Simulation summary

According to PBEsol, a neutral Vac_O center in rhombohedral C1 Cs1 O3 in R-3c (supercell size: 40 atoms) has an average outward breathing displacement of the defect's nearest neighbours of 0.721 Å and a largest host-atom relaxation distance of 0.802 Å.
According to r2SCAN, EuBi3V4O16 in P-4m2 has a distance to the convex hull of 5 meV per atom, an atomisation energy per atom of 5.38 eV per atom, a ρ_calc of 6.03 g/cm^3 and a formation energy per atom including spin-orbit coupling of -2.260 eV per atom.
According to HSE06, an O_i center in orthorhombic Ca5 Ga6 O14 in Cmc21 has a charge-state transition level (2+/+) referenced to the VBM of 0.62 eV, a charge-state transition level (2+/+) under the CBM of 4.29 eV, a charge-state transition level (+/0) referenced to the VBM of 1.50 eV, a charge-state transition level (+/0) under the CBM of 3.41 eV, a charge-state transition level (0/2-) referenced to the VBM of 2.68 eV and a charge-state transition level (0/2-) under the CBM of 2.23 eV.
According to r2SCAN, monoclinic Be1 Cs2 Si1 Te4 in C2 has a ρ_calc of 4.25 g/cm^3, a formation energy with respect to competing phases of 1 meV per atom and an atomisation energy per atom of 3.12 eV per atom.
At the HSE06 level, monoclinic In1 K3 S6 Y2 in C2/m shows a calculated E_g (direct) of 3.20 eV and a calculated fundamental gap including spin–orbit effects of 2.96 eV.
According to r²SCAN+rVV10, a film of RuGe(110) on LiZnN(110) has a work of separation of 2.06 J/m², a minimum interfacial distance of 1.89 Å and an interfacial dipole shift of 1.72 eV.
At the HSE06 level, an orthorhombic Cu2 Se2 Si1 Te2 Zn1(010) slab in Fmm2 (terminated by half a layer of Cu2Te2, with ZnSiSe2 beneath, from the bulk band edges) shows an E_vac − E_CBM of 4.46 eV.
According to r2SCAN, tetragonal Ga1 Ni3 in I4/mmm has an electronic DOS in a window of about ±0.2 eV centered on the Fermi energy of 1.260 states/eV per atom, a ⟨v_F⟩ of 1.896 10⁵ m/s, a modulus of rigidity (Hill average) of 70.16 GPa, an E_Hill of 188.9 GPa, a single-crystal elastic constant C11 of 280.4 GPa and a single-crystal elastic constant C12 of 138.8 GPa.
At the r²SCAN+rVV10 level, monoclinic As3 La6 Se1 Te2 in C2/m shows an average QTAIM charge of La of 1.59 e, an average QTAIM charge of As of -1.80 e, an average QTAIM charge of Te of -1.36 e and an average QTAIM charge of Se of -1.44 e.
At the HSE06 level, the (31-2) surface of SrCa4O5 in C2/m (ending in SrCa4O5 over SrCa4O5, from the bulk band edges) shows an E_vac − E_CBM of -0.32 eV.
At the r2SCAN level, Zr4CoRh3 in Pm shows a compression modulus of 155 GPa.
At the r2SCAN level, orthorhombic Ga2 Hf1 Pt1 in Cmcm shows a Ga quadrupolar coupling constant C_Q (absolute value) of 10.8 MHz and a frequency of the uppermost Ga NQR line of 5.54 MHz.
At the r2SCAN level, monoclinic Ca2 In3 Zn1 in Cm shows an elastic modulus c46 of 7.8 GPa.
At the TM level, a tetragonal Pd2 Sn1 Ti1(100) slab in I4/mmm (t_film = 6.4 Å) shows a calculated VBM–CBM gap of 0.00 eV.
At the r2SCAN level, monoclinic O5 Si1 Sr1 Ti1 in C2/c shows a bulk-to-shear modulus ratio of 2.31, a longitudinal sound velocity v_L of 7.29 km/s, a S-wave velocity V_S of 3.82 km/s, an average sound velocity of 4.27 km/s, a T_D of 553 K and a minimal lattice thermal conductivity (k_min) of 1.6 W m-1 K-1.
At the r2SCAN level, orthorhombic O6 P2 Sb1 in Cmcm shows a volume-normalized absorption cross section of a small nanosphere in water (400–700 nm) of 0.29 μm²/μm³ and a volume-normalized absorption cross section of a small nanosphere in water (700–1350 nm) of 12 μm²/μm³.
At the r2SCAN level, Ti2Pt2GaSb in I-42d (at 300 K) shows a lattice component of thermal conductivity (κ_l) of 16 W m-1 K-1, an isotope-pure lattice thermal conductivity (LTC) of 16 W m-1 K-1, a phonon thermal conductivity for a grain size of 100 nm of 6.7 W m-1 K-1, a lattice thermal diffusivity (D_lat) of 7.6 mm²/s, a constant-volume volumetric heat capacity ρc_v of 2.07 MJ/(m³ K) and an anharmonic linewidth/frequency (heat-capacity-weighted, %) of 0.46.
According to r2SCAN, tetragonal Al1 B2 Co5 Ti2 in P4/mbm has a Fermi-level DOS projected onto Ti 3d orbitals (per eV per Ti atom) of 0.66, a Fermi-level DOS projected onto Co 3d orbitals (per eV per Co atom) of 0.40, a Fermi-level DOS projected onto Al 3p orbitals (per eV per Al atom) of 0.12 and a Fermi-level DOS projected onto B 2p orbitals (per eV per B atom) of 0.10.
According to HSE06, monoclinic Cl3 F1 V2 in C2/m has a magnitude of the largest V magnetic moment within atomic spheres of 2.27 μ_B.
At the r2SCAN level, SrMg4Ir2 in P42/mnm shows a Fermi-level DOS projected onto Sr 4d orbitals (per eV per Sr atom) of 0.27 and a Fermi-level DOS projected onto Ir 5d orbitals (per eV per Ir atom) of 0.38.
According to HSE06+SOC, cubic vacancy-ordered double perovskite rubidium hexaiodotellurate has an intrinsic S at 900 K of -650 μV K⁻¹.
According to r²SCAN+rVV10, the (100) surface of La4Bi2S9 in Pnma (ending in half a plane of S over S, La, BiS, Bi, S, S, S, S, La, La, La, S, S, S, S, La, La, La, S, S, S, S, Bi, BiS, La, S, 2 S and S) has a surface energy σ of 0.66 J/m².
According to r²SCAN+SOC, n-type conduction in trigonal barium cadmium tantalate in P-3m1 has a peak τ-scaled power factor σS²/τ at room temperature of 8.9 ×10¹⁰ W/(m K² s), a peak τ-scaled power factor σS²/τ at 600 K of 28 ×10¹⁰ W/(m K² s) and a peak τ-scaled power factor σS²/τ at 900 K of 43 ×10¹⁰ W/(m K² s).
At the r²SCAN+rVV10 level, trigonal Ba3 S1 Se2 in P-3m1 (at a temperature of 300 K) shows a phononic part of the thermal conductivity for heat flow along the crystallographic a axis of 5.5 W m-1 K-1, a lattice thermal conductivity along [010] of 5.5 W m-1 K-1 and a κ_L along c of 5.7 W m-1 K-1.